With r²SCAN+D4, we obtain for SbAs3TeS5 (P2_1) a calculated density of 3.97 g/cm^3.
Calculations on a 2D sheet of GeSe2 (germanium(IV) selenide) with DFT-LDA yield a calculated widest DOS gap near the Fermi level E_F of 0.581 eV and a calculated E_LUMO − E_HOMO of 0.581 eV.
With PBEsol+DMFT at 600 K, we obtain for La2Mn2O3Se2 (I4/mmm) a spectral weight on magnetic ions normalised to the total at the poorer edge of the DMFT energy gap, assigned 0 if there is no gap or a broad band sets it of 24 %.
With r2SCAN meta-GGA, we obtain for CeRhSn (P-62m) a V/N of 21.9 Å^3/atom.
With DFT (PBE), we obtain for Cs3NaTe (Pnma) a calculated density of 2.55 g/cm^3, an E_hull (compound itself excluded from the hull) of 62 meV per atom and an atomisation energy per atom of 1.69 eV per atom.
With r²SCAN+rVV10, we obtain for Rb2MnS2 (Ibam) a calculated density of 3.36 g/cm^3, an E_hull (compound itself excluded from the hull) of -38 meV per atom and an atomisation energy per atom of 3.59 eV per atom.
With PBE+SOC, we obtain for the (110) surface of TaNbC2 (P4/mmm) (6.7 Å film) a work function φ of 3.44 eV.
Calculations on a (001)-oriented slab of SrH2 (strontium dihydride) (roughly 14 Å in thickness, outermost H sites occupied by F) with DFT (PBEsol) yield a valence band maximum below the vacuum level of 4.11 eV.
Calculations on a 2D sheet of WSSe (bilayer, 0° twist, S atop W) with DFT-LDA (remark: doubtful) yield a conduction band minimum below the vacuum level of 3.59 eV.
With DFT (PBEsol), we obtain for In3GaP4 (P-43m) a bulk modulus K of 71 GPa.
With r²SCAN+rVV10, we obtain for Tl2Cd2Te3 (Cmc2_1) a calculated band-gap energy of 0.64 eV.
Calculations on SmMoTe5 (P-1) with PBEsol with Hubbard-I f levels yield a DFT+Hubbard-I bandgap, when zero or bounded by a 4f state of 0.0 eV.
Calculations on MnBe2Al2 (P-1) with r2SCAN meta-GGA yield a maximum local magnetic moment of 2.67 μB, a saturation magnetization of 0.00 T, an absolute spin polarisation at the Fermi level of 0.0 % and an energy of the lowest non-ferromagnetic order relative to the ferromagnetic state of -93 meV per magnetic atom.
Calculations on KAsBr6 (R-3) with HSE06 hybrid DFT yield a calculated band-gap energy of 0.87 eV.
Calculations on AcAl2H (P3m1) with HSE06 hybrid DFT yield a calculated band-gap energy of 0.33 eV.
Calculations on rock-salt ScN (Fm-3m) (at 6 GPa) with PET-OMAD-S (machine-learned potential) yield a Hill shear modulus of 178.2 GPa, a Hill Young's modulus E_H of 421.6 GPa, a single-crystal elastic constant C11 of 471.3 GPa, a single-crystal elastic constant C12 of 96.26 GPa, a single-crystal elastic constant C44 of 172.3 GPa and a polycrystalline Poisson's ratio ν (Hill average) of 0.182.